Calculated properties

## TiNiCuGa (space group F-43m)
r2SCAN meta-GGA results
wavelength (dip in reflectance): 620 nm
reflectance (dip in reflectance): 41 %